Simulation summary

Formula; Symmetry; Case; Functional; Remark; Result
Pd2Ga3; P-3m1; -; r2SCAN; -; "C11 171 GPa; C12 82.0 GPa; C13 85.8 GPa; C33 232 GPa; C44 37.6 GPa; C14 -5.2 GPa"
BaHf(AsO4)2; C2/m; electrons as charge carriers; r²SCAN+SOC; -; "peak τ-scaled power factor σS²/τ at 300 K 10 ×10¹⁰ W/(m K² s); peak τ-scaled power factor σS²/τ at 600 K 22 ×10¹⁰ W/(m K² s); peak τ-scaled power factor σS²/τ at 900 K 32 ×10¹⁰ W/(m K² s)"
clinopyroxene zinc metasilicate; C2/c; electrons as charge carriers; HSE06+SOC; -; "thermoelectric power (TEP) at 300 K with doping of 1e+18 per cubic centimetre -383 uV/K; thermoelectric power (TEP) at 300 K with doping of 1e+19 per cubic centimetre -194 uV/K; thermoelectric power (TEP) at 300 K with doping of 1e+20 per cubic centimetre -59 uV/K"
Ag3F8; P2_1/c; -; r2SCAN; -; separation of the two highest valence bands in the VBM spin channel 0.00 eV
Ti3SnO; Cmcm; -; r2SCAN; -; "ρ_calc 6.24 g/cm3; energy relative to competing phases 59 meV per atom; atomization energy per atom 5.34 eV atom⁻¹; total DOS at the Fermi energy 0.69 per eV per atom"
Ni2IrTe6; C2/m; -; r²SCAN+rVV10; -; volume per atom 23.3 Å3/atom
KBiIF3; C2/m; -; r2SCAN; -; E(VB) − E(VB−1) 0.19 eV
TlMnRuO6; P312; -; r2SCAN; -; "modulus of the Mn atomic spin moment with SO coupling 2.45 Bohr magnetons; modulus of the Ru atomic spin moment with SO coupling 1.45 Bohr magnetons"
Tb3ONSe2; C2/m; As on Se's site, site 4i at 0.37 0 0.53; r²SCAN with HSE06 band edges; "further charges may be stable; 4f levels left out"; "(0/-1) acceptor level above the valence band 1.16 eV; (0/-1) acceptor level below the conduction band 1.77 eV"
laurionite-type barium hydroxide iodide; -; electrons as charge carriers; r²SCAN+SOC; -; "peak τ-scaled power factor σS²/τ at 300 K 6.0 ×10¹⁰ W/(m K² s); peak τ-scaled power factor σS²/τ at 600 K 17 ×10¹⁰ W/(m K² s); peak τ-scaled power factor σS²/τ at 900 K 29 ×10¹⁰ W/(m K² s)"
LaY3Si4; Cm; -; PBEsol; -; bulk modulus B 85 GPa
Ca3Pt4Ga7; C2/m; -; r2SCAN; -; theoretical band gap with SOC 0.00 eV
Ga2AlSb3; I-4m2; -; r²SCAN+rVV10; -; bulk modulus B 56 GPa
ZrNi2P2; P-3m1; -; r2SCAN; -; "interband contribution to ε_2 at 3 eV 15; interband contribution to ε_2 at 5 eV 8.2"
LaCu2Zn; R-3m; -; r2SCAN; -; "L* 80; colour parameter a* 3; CIELAB b* (+ yellow, − blue) 6; metric chroma C*_ab 6"
Cs2SnBr2Cl2I2; Fmmm; -; HSE06; -; formation energy from the elements -1.37 eV atom⁻¹
TlB15As8P8(22-1); C2; -; r2SCAN; may be polar; surface energy 1.23 J m⁻²
CaTl2Se2O8; R-3m; -; SevenNet-0 (machine-learned potential); doubtful: the cell is unstable against strain in DFT; "elastic constant C44 1.22 GPa; VRH Poisson's ratio 0.399; isotropic aggregate V_P 1.822 km/s; polycrystalline transverse sound velocity 0.747 km/s; elastic-constant Debye temperature T_D 96.32 K"
In2GaAlTe4; C2; electrons as charge carriers; HSE06+SOC; -; "thermoelectric power (TEP) at 300 K with doping of 1e+18 per cubic centimetre -554 uV/K; thermoelectric power (TEP) at 300 K with doping of 1e+19 per cubic centimetre -361 uV/K; thermoelectric power (TEP) at 300 K with doping of 1e+20 per cubic centimetre -195 uV/K; thermoelectric power (TEP) at 300 K with doping of 1e+21 per cubic centimetre -54 uV/K"
ordered Ga0.125Al0.875N; Cm; nitrogen self-interstitial (N_i); r²SCAN with HSE06 band edges; -; "zero-phonon transition energy for hole capture by the q = -1 defect 2.74 eV; reorganisation energy λ for hole capture by a centre of charge -1 0.99 eV; average phonon energy for hole capture in charge state -1 84 meV; Huang–Rhys factor (lower bound) for hole capture in the -1 charge state 11.8; classical nonradiative hole-trapping barrier (defect charge -1 before capture) 0.78 eV; emission peak energy for radiative hole capture in charge state -1 1.75 eV"
LaFeSi2; Cmcm; -; r2SCAN; -; "Drude plasma energy ħΩ_p 1.67 eV; rms band velocity at the Fermi level 2.32 ×10⁵ m/s; product of resistivity and mean free path 44.9 ×10⁻¹⁶ Ω m²; minimum unscreened plasma frequency 1.57 eV; maximum Drude plasma frequency 1.83 eV; resistivity × MFP along the best axis 38.7 ×10⁻¹⁶ Ω m²"
Ta4GaP; P4/mcc; -; r2SCAN; -; "abs. cross section per particle volume (small sphere in water, 400–700 nm) 11 μm²/μm³; abs. cross section per particle volume (small sphere in water, 700–1350 nm) 4.3 μm²/μm³"
Cu3Sn; P6_3/mmc; under biaxial strain of -1% in the (0001) plane; r²SCAN+SOC; doubtful; "DOS near E_F (about ±0.2 eV) 0.282 states/eV per atom; energy difference ΔE with respect to the unstrained lattice 1.752 meV per atom"
InSiAs; Imm2; -; r²SCAN+rVV10 shifted to the HSE06 gap; -; "n_∞ 3.42; electronic contribution to the dielectric constant 11.7; n at 589 nm 4.30; optical birefringence (λ → ∞) 0.201; Δn(589 nm) 0.532; photon energy at which the direct absorption coefficient reaches 1 μm⁻¹ 1.53 eV"